DFT results

Crystal & Symmetry & Case & Functional & Remark & Result \\
\hline
Ge5Te4S & Imm2 & - & r2SCAN+rVV10 & - & electron density-of-states effective mass 0.98 m0; N_C (300 K) 2.4e+19 per cm³; energy difference between the first and second conduction bands 0.09 eV; effective mass of holes 0.15 m0; density-of-states mass m_d* for holes 0.27 m0; valence band effective density of states N_v at 300 K 3.6e+18 per cm³ \\
stranskiite (CuZn2(AsO4)2) & - & - & Boltzmann equation in r2SCAN+U & without scattering by spins & lattice thermal conductivity anisotropy κ_max/κ_min at 300 K (r2SCAN+U, BTE) 2.05; lattice thermal conductivity along the least conductive direction at 300 K (BTE, r2SCAN+U) 3.72 W/mK; orientation-averaged phonon thermal conductivity at T = 300 K from r²SCAN+U Boltzmann transport calculations 5.82 W/mK; average κ_lat (r2SCAN+U, 300 K, grain size 20 nm) 2.61 W/mK \\
La3RuIn & P21/m & - & r2SCAN & - & La 5d orbital occupancy per atom 2.1; occupied La 5d band center relative to the Fermi level -1.70 eV; La 4f orbital occupancy per atom 0.2; occupied La 4f band center relative to the Fermi level -1.65 eV; Ru 4d orbital occupancy per atom 7.3; occupied Ru 4d band center relative to the Fermi level -2.33 eV \\
PdMgF6 & R-3 & - & G0W0+BSE & - & photon energy of the first optically allowed exciton resonance 4.131 eV \\
C21H16N2O & Cc & - & r2SCAN+rVV10 shifted to the HSE06 gap & - & refractive index extrapolated to infinite wavelength 1.98; electronic part of the relative permittivity (ε_el) 3.92; index of refraction n for 589 nm light 2.22; long-wavelength refractive-index anisotropy 0.547; birefringence value (Δn) at λ = 589 nm 0.641; photon energy at which the direct absorption coefficient reaches 1 μm⁻¹ 2.24 eV \\
Ti9C4O2 & P-3c1 & - & r2SCAN & - & Ti 3d orbital occupancy per atom 2.8; occupied Ti 3d band center relative to the Fermi level -2.19 eV; C 2p orbital occupancy per atom 3.4; occupied C 2p band center relative to the Fermi level -3.51 eV; O 2p orbital occupancy per atom 4.9; occupied O 2p band center relative to the Fermi level -7.08 eV \\
MgBeS2 & I-42d & S vacancy & r2SCAN with HSE06 band edges & - & no. of unpaired e⁻ (charge +2) 0.00; no. of unpaired e⁻ (charge +1) 1; no. of unpaired e⁻ (charge 0) 0.00 \\
Cr2IrRh & P4/mmm & - & HSE06 & - & calculated band gap 0.00 eV \\
Li2TaO3 & C2/m & hole transport & HSE06 with spin–orbit coupling & - & Seebeck coefficient at 600 K and a carrier concentration of 1e+18 cm⁻³ 692 uV/K; Seebeck coefficient at 600 K and a carrier concentration of 1e+19 cm⁻³ 494 uV/K; Seebeck coefficient at 600 K and a carrier concentration of 1e+20 cm⁻³ 300 uV/K; Seebeck coefficient at 600 K and a carrier concentration of 1e+21 cm⁻³ 129 uV/K \\
FrIn3Br8 & P-3m1 & - & r2SCAN+rVV10 & - & average atomic basin volume of francium from Bader analysis 47.5 Å3; average atomic basin volume of indium from Bader analysis 23.4 Å3; average atomic basin volume of bromine from Bader analysis 44.3 Å3 \\
CuCoV2O7 & P1 & - & HSE06 & - & magnitude of the largest Co magnetic moment within atomic spheres 2.57 μ_B; magnitude of the largest Cu magnetic moment within atomic spheres 0.76 μ_B \\
NbVRh6 & P4/mmm & - & r2SCAN & - & average Bader charge of Nb 1.50 e; average Bader charge of V 1.29 e; average Bader charge of Rh -0.47 e \\
GaCr3TiSe8 & R3m & - & r2SCAN & - & c_V(298 K) 0.334 J/(g K) \\
cuprite Cu2O (110)/tetragonal BaTiO3 (100) heterojunction & - & - & r2SCAN+rVV10 with HSE06 band edges & - & VBO (Cu2O relative to BaTiO3) 2.17 eV; CBO (Cu2O relative to BaTiO3) 0.841 eV \\
Sr2LuTaO6 & P21/c & - & r2SCAN & - & Lu 5d orbital occupancy per atom 1.3; occupied Lu 5d band center relative to the valence band maximum -2.49 eV; Lu 4f orbital occupancy per atom 14; occupied Lu 4f band center relative to the valence band maximum -1.27 eV; Ta 5d orbital occupancy per atom 2.4; occupied Ta 5d band center relative to the valence band maximum -3.40 eV \\
Sr2Au2Sn & C2/m & - & BEEF-vdW & - & cell volume per atom 29.1 Å^3/atom \\
amorphous Ca36B35Al29 oxide & - & - & r2SCAN+rVV10 & a learned potential made the glass & mass per unit volume 2.72 g/cm3 \\
Sb2S3 & C2/m & Te atom occupying a Sb lattice site (Te_Sb), 4i site at (0.13, 0, 0.49) & r2SCAN+rVV10 with HSE06 band edges & - & ZPL energy for hole capture by the -1 charge state 0.85 eV; relaxation energy for hole capture in charge state -1 0.36 eV; average phonon energy ⟨ħω⟩ for hole trapping at a defect of charge -1 19 meV; lower-bound estimate of the Huang–Rhys parameter S for hole trapping in charge state -1 19.2; classical nonradiative hole-trapping barrier (defect charge -1 before capture) 0.17 eV; emission maximum assuming radiative hole capture by a center of charge -1 0.49 eV \\
Cs2KMnF6 & I4/mmm & - & r2SCAN with spin–orbit coupling & - & manganese orbital moment m_orb for S ∥ c -0.027 μ_B \\
RbTlNpTe3 & P21/m & - & r2SCAN+rVV10 & - & thallium 6s density of states at the Fermi energy per eV per thallium atom 0.12; thallium 6p density of states at the Fermi energy per eV per thallium atom 0.052; neptunium 6d density of states at the Fermi energy per eV per neptunium atom 0.088; neptunium 5f density of states at the Fermi energy per eV per neptunium atom 0.56; tellurium 5s density of states at the Fermi energy per eV per tellurium atom 0.002; tellurium 5p density of states at the Fermi energy per eV per tellurium atom 0.22 \\
AcGe & Cmcm & - & r2SCAN & - & largest site-resolved magnetic moment 0.12 μ_B; saturation magnetization 0.00 T; abs(P(E_F)) 0.00 %; FM stabilisation energy against the most favourable competing order -14.5 meV per magnetic atom \\
CuBe2Cl6 & C2/c & - & r2SCAN+U+rVV10 & - & energy above hull (E_hull) 47 meV atom⁻¹; theoretical density 2.49 g/cm3 \\
Sc3ReO & Pm-3m & (100) surface & r2SCAN & - & γ_surf 1.46 J/m2 \\
Y2FeSn2 & C2/m & - & r2SCAN & - & elastic modulus c46 -1.3 GPa \\